Calculated properties

| formula | space group | functional | result |
|---|---|---|---|
| KCuTiSe2S | P21/m, monoclinic | r2SCAN | mean Bader basin volume (K) 20.9 Å³; mean Bader basin volume (Cu) 13.1 Å³; mean Bader basin volume (Ti) 9.5 Å³; mean Bader basin volume (Se) 31.6 Å³; mean Bader basin volume (S) 26.5 Å³ |
| Ti2Rh9Pd | P4/mmm, tetragonal | r2SCAN | mean Bader basin volume (Ti) 8.8 Å³; mean Bader basin volume (Rh) 15.1 Å³; mean Bader basin volume (Pd) 14.1 Å³ |
| C18H34B2FeN2 | P-1, triclinic | r2SCAN+rVV10 | mean Bader basin volume (N) 8.1 Å³; mean Bader basin volume (H) 7.0 Å³; mean Bader basin volume (Fe) 10.1 Å³; mean Bader basin volume (B) 2.7 Å³; mean Bader basin volume (C) 9.8 Å³ |
| Ag2AsPSe4 | P1 | r2SCAN+rVV10 | mean Bader basin volume (Ag) 23.3 Å³; mean Bader basin volume (As) 23.0 Å³; mean Bader basin volume (P) 21.8 Å³; mean Bader basin volume (Se) 28.3 Å³ |
| MgIr4Zn2Ge | P4/mmm, tetragonal | r2SCAN | mean Bader basin volume (Mg) 4.6 Å³; mean Bader basin volume (Ir) 18.9 Å³; mean Bader basin volume (Zn) 9.7 Å³; mean Bader basin volume (Ge) 10.8 Å³ |
| Y12Co6Ag | Im-3, cubic | r2SCAN | mean Bader basin volume (Y) 20.3 Å³; mean Bader basin volume (Co) 25.9 Å³; mean Bader basin volume (Ag) 42.5 Å³ |
| TiTeSe | P3m1 | r2SCAN+rVV10 | mean Bader basin volume (Ti) 10.2 Å³; mean Bader basin volume (Te) 34.4 Å³; mean Bader basin volume (Se) 29.7 Å³ |
| La5IrSn2 | Pbam, orthorhombic | r2SCAN | mean Bader basin volume (La) 26.8 Å³; mean Bader basin volume (Ir) 37.2 Å³; mean Bader basin volume (Sn) 43.6 Å³ |
| V3Ir2Ga3 | P-62m, hexagonal | r2SCAN | mean Bader basin volume (V) 10.0 Å³; mean Bader basin volume (Ir) 19.6 Å³; mean Bader basin volume (Ga) 15.8 Å³ |
| FeSn2 | C2/m, monoclinic | r2SCAN | mean Bader basin volume (Fe) 13.9 Å³; mean Bader basin volume (Sn) 25.1 Å³ |
| ScHfCo | C2/m | r2SCAN | mean Bader basin volume (Sc) 12.6 Å³; mean Bader basin volume (Hf) 21.3 Å³; mean Bader basin volume (Co) 22.1 Å³ |
| In11Sb3O24 | P1 | r2SCAN | mean Bader basin volume (In) 11.8 Å³; mean Bader basin volume (Sb) 9.3 Å³; mean Bader basin volume (O) 12.8 Å³ |
| YAgOS | Pcca, orthorhombic | r2SCAN | mean Bader basin volume (Ag) 18.1 Å³; mean Bader basin volume (Y) 13.5 Å³; mean Bader basin volume (O) 12.5 Å³; mean Bader basin volume (S) 25.3 Å³ |
| BaSr7MnTi7O24 | R3m, rhombohedral | r2SCAN+U | mean Bader basin volume (Ba) 19.8 Å³; mean Bader basin volume (Sr) 15.4 Å³; mean Bader basin volume (Mn) 6.7 Å³; mean Bader basin volume (Ti) 6.6 Å³; mean Bader basin volume (O) 12.4 Å³ |
| SrYInBr6 | P-31c, trigonal | r2SCAN+rVV10 | mean Bader basin volume (Sr) 19.6 Å³; mean Bader basin volume (Y) 14.8 Å³; mean Bader basin volume (In) 32.1 Å³; mean Bader basin volume (Br) 42.9 Å³ |
| La2PdCu5 | Cmcm, orthorhombic | r2SCAN | mean Bader basin volume (La) 21.6 Å³; mean Bader basin volume (Pd) 25.3 Å³; mean Bader basin volume (Cu) 15.8 Å³ |
| CaLa2Se3 | Immm, orthorhombic | r2SCAN+rVV10 | mean Bader basin volume (Ca) 14.0 Å³; mean Bader basin volume (La) 23.5 Å³; mean Bader basin volume (Se) 34.4 Å³ |
| YSc3 | P63/mmc, hexagonal | r2SCAN | mean Bader basin volume (Y) 24.9 Å³; mean Bader basin volume (Sc) 27.4 Å³ |
| Sc4MgIr2Ga | R-3m | r2SCAN | mean Bader basin volume (Sc) 11.1 Å³; mean Bader basin volume (Mg) 6.8 Å³; mean Bader basin volume (Ir) 35.7 Å³; mean Bader basin volume (Ga) 21.5 Å³ |
| CaCu3Ge | Cmcm, orthorhombic | r2SCAN | mean Bader basin volume (Ca) 13.5 Å³; mean Bader basin volume (Cu) 16.2 Å³; mean Bader basin volume (Ge) 21.6 Å³ |
| NdNiGe2 | Cmcm | r2SCAN | mean Bader basin volume (Nd) 19.7 Å³; mean Bader basin volume (Ni) 14.3 Å³; mean Bader basin volume (Ge) 20.1 Å³ |
| Na2Au2Zn | Immm, orthorhombic | r2SCAN | mean Bader basin volume (Na) 9.9 Å³; mean Bader basin volume (Au) 33.0 Å³; mean Bader basin volume (Zn) 21.6 Å³ |
| Ca2CuP | P21/m | r2SCAN | mean Bader basin volume (Ca) 14.8 Å³; mean Bader basin volume (Cu) 26.8 Å³; mean Bader basin volume (P) 32.5 Å³ |
| Cs2KZnF6 | Fm-3m | r2SCAN | mean Bader basin volume (Cs) 33.3 Å³; mean Bader basin volume (K) 17.7 Å³; mean Bader basin volume (Zn) 7.4 Å³; mean Bader basin volume (F) 15.1 Å³ |